First-principles data

- ZrTa2Nb3 (P4/mmm): HSE06 hybrid DFT conventional cell volume 112.7 Å³, number of atoms in the cell 6
- Ta4CuPtAl4 (Amm2): HSE06 hybrid DFT conventional cell volume 315.7 Å³, number of formula units Z 2, volume per atom 15.79 Å³
- InGaAsP3 (P3m1): GFN1-xTB (tight binding) conventional cell volume (6 atoms) 136.1 Å³
- MnFe3Al6 (Amm2): PET-OMat-S (machine-learned potential) conventional cell volume 252.0 Å³, number of atoms in the cell 20, volume per atom 12.60 Å³
- Ga3Al3N5P (P3m1): DFT (PBE) conventional cell volume (Z = 1) 149.6 Å³
- alpha-PbO2-type germanium(IV) oxide: MACE-MPA-0+D3(BJ) (machine-learned potential) conventional cell volume (Z = 4) 112.8 Å³
- Ga6AlAs6Sb (Cm): DFT (PBEsol) conventional cell volume 666.3 Å³, number of atoms in the cell 28, volume per atom 23.80 Å³
- TiBrCl3 (P1): DFT-LDA conventional cell volume 234.6 Å³, number of atoms in the cell 10, volume per atom 23.46 Å³
- LiMnO2 (P2/c): r2SCANh conventional cell volume (Z = 2) 72.65 Å³
- RbHgScF6 (Pmmm): r2SCAN+rVV10 conventional cell volume 172.1 Å³, number of formula units Z 1
- K2Zn2AsSb (P-6m2): GAM conventional cell volume 191.0 Å³, number of atoms in the cell 6, volume per atom 31.84 Å³
- Sr8PtAu (C2/m): r2SCAN meta-GGA conventional cell volume 950.6 Å³, number of atoms in the cell 20
- Ta3V2Si3B (P63/mcm): r2SCAN meta-GGA conventional cell volume 241.9 Å³, number of atoms in the cell 18, volume per atom 13.44 Å³
- Ac2CoGe (R3m): r2SCAN+rVV10 conventional cell volume (hexagonal axes) 370.2 Å³, number of atoms in the cell 12, volume per atom 30.85 Å³
- Y3O4I (P4/mmm): OFR2 conventional cell volume (Z = 1) 140.1 Å³
- O3-NaRhO2: DFT (PBE) conventional cell volume (hexagonal axes) 135.4 Å³, number of atoms in the cell 12
- Ca4HfN4 (I-42m): r2SCANh conventional cell volume 383.2 Å³, number of atoms in the cell 18, volume per atom 21.29 Å³
- Pd5Co2Sn (I4/mmm): MACE-MPA-0 (machine-learned potential) conventional cell volume 240.6 Å³, number of formula units Z 2, volume per atom 15.04 Å³
- La4AlSn3 (Pmm2): r2SCAN meta-GGA conventional cell volume (Z = 1) 253.6 Å³
- Rb2LaTi2O6F (I4/mmm): HSE06 hybrid DFT conventional cell volume (24 atoms) 344.6 Å³, volume per atom 14.36 Å³
- delta-dierbium trisulfide (P21/m): revTPSS conventional cell volume 690.0 Å³, number of formula units Z 6, volume per atom 23.00 Å³
- VNb2C2 (R-3m): r2SCAN meta-GGA conventional cell volume (hexagonal axes, 15 atoms) 180.3 Å³
- Li2PdO3 (C2/m): r2SCAN+rVV10 conventional cell volume (Z = 4) 213.4 Å³
- MgAuP (P-62m): DFT (PBE) conventional cell volume (Z = 3) 159.5 Å³
- Ba3MgNb2O9 (P-3m1): DFT (PBE) conventional cell volume (15 atoms) 210.0 Å³, volume per atom 14.00 Å³
- Ti2TaCo6Pt3 (Pmm2): EAM (force field) conventional cell volume (Z = 1) 161.5 Å³
- AlB5As6 (Amm2): GFN1-xTB (tight binding) conventional cell volume (24 atoms) 418.2 Å³, volume per atom 17.43 Å³
- PdTiO4 (I41md): r2SCAN meta-GGA conventional cell volume 253.4 Å³, number of atoms in the cell 24
- SrZn2Sn2 (P21/m): r2SCAN meta-GGA conventional cell volume 242.4 Å³, number of formula units Z 2
- BaSrFe2O6 (Fm-3m): DFT (PBEsol) conventional cell volume (40 atoms) 452.4 Å³
- SiGeSb2Se6 (R3): r2SCAN+D3(BJ) conventional cell volume (hexagonal axes, 30 atoms) 796.1 Å³
- ScNiPt3Au (R3m): DFT (PBEsol) conventional cell volume (hexagonal axes) 282.1 Å³, number of formula units Z 3, volume per atom 15.67 Å³